Mg4Co8Si16O39ClF9 in P1, no. 1 by r2SCAN+U+rVV10 (remark: the magnetic order is undecided) → total magnetic moment 24.00 μB per formula unit